Simulation summary

Ag2GaO4Tl (P-3m1)
functional: HSE
unit cell volume: 112.0 Å³
number of atoms in the cell: 8